At the DFT-r2SCAN level, wurtzite InAs (P63mc) shows a volume of the unit cell of 113.9 Å³ and a number of atoms in the cell of 4.

According to DFT-PBEsol, In4Al2N3P3 (C222) has a volume of the unit cell (24 atoms) of 434.2 Å³ and a volume per atom of 18.09 Å³.

According to DFT-r2SCAN, PmUSn3 (Pmmn) has a volume of the unit cell of 278.5 Å³ and a number of formula units Z of 2.

According to DFT-PBEsol, HfY₂N₃ (P3̄m1) has a volume of the unit cell (Z = 1) of 78.82 Å³ and a volume per atom of 13.14 Å³.

At the DFT-PBEsol level, ScYSe₂O₆F₂ (Pm) shows a volume of the unit cell of 183.4 Å³ and a number of formula units Z of 1.

At the AM05 level, CrRb₃Br₆ (I4/mmm) shows a volume of the unit cell (20 atoms) of 795.9 Å³.

At the r²SCAN+rVV10 level, TiGeNbTe₄ (Cm) shows a volume of the unit cell of 720.2 Å³ and a number of formula units Z of 4.

At the MACE-MPA-0 (machine-learned potential) level, TiHfSr₂Ba₂S₈ (Amm2) shows a volume of the unit cell of 723.7 Å³ and a number of formula units Z of 2.

According to PET-MAD-S 1.6 (machine-learned potential), LiSbTe2 (R-3m) has a volume of the unit cell (hexagonal axes) of 339.4 Å³, a number of formula units Z of 3 and a volume per atom of 28.28 Å³.

At the r²SCAN+U+rVV10 level, Tc₂CuO₈ (P1̄) shows a volume of the unit cell (11 atoms) of 156.4 Å³ and a volume per atom of 14.22 Å³.

At the DFT (LDA) level, cubic perovskite MnKF₃ (remark: not the ground state) shows a volume of the unit cell (5 atoms) of 68.92 Å³.

At the r²SCAN+D4 level, chalcopyrite GaCuSe₂ shows a volume of the unit cell (16 atoms) of 344.5 Å³.